## ScRe2 in P63/mmc
r2SCAN meta-GGA results
bulk modulus B$_0$: 239 GPa

## monoclinic Sc$_3$MoN$_4$ in P2/c
HSE06 hybrid DFT results
computed band-gap energy: 1.28 eV

## triclinic CdICl$_2$ in P$\bar{1}$
r2SCAN+rVV10 results
m$_e$* at 3° from b: 0.23 m0
electron mass 3° off the a-axis: 5.0 m0
conduction-band effective mass normal to the (001) plane: 19 m0

## rhombohedral CaC$_2$O$_2$N$_2$ in R3c, holes
r2SCAN+SOC results
S (600 K, doping 1e+18 cm⁻³): 792 μV K⁻¹
S (600 K, doping 1e+19 cm⁻³): 593 μV K⁻¹
S (600 K, doping 1e+20 cm⁻³): 394 μV K⁻¹
S (600 K, doping 1e+21 cm⁻³): 190 μV K⁻¹

## orthorhombic NiZr$_2$O$_5$ in Pnma
r2SCAN+U results
enthalpy of formation: -3.06 eV atom⁻¹

## Ca3IrGe3 in Cmcm
r2SCAN meta-GGA results
Drude plasma energy ħΩ_p: 2.91 eV
√⟨v_F²⟩: 4.15 ×10⁵ m/s
ρ·λ: 25.1 ×10⁻¹⁶ Ω m²
minimum unscreened plasma frequency: 1.58 eV
maximum plasma energy ħω_p: 4.27 eV
ρλ product along the best axis: 11.9 ×10⁻¹⁶ Ω m²

## Sc4Te5Se in C2/m, at 300 K
r2SCAN+rVV10 results
3rd-order/2nd-order force ratio in percent for thermal displacements with classical statistics: 20
percentage contribution of four-phonon processes to the scattering of heat-carrying phonons: 7
wave-like tunneling share of κ$_L$ in percent: 4

## luberoite (Pt$_5$Se$_4$)
r2SCAN meta-GGA results
Fermi-level DOS including spin-orbit effects: 0.31 per eV per atom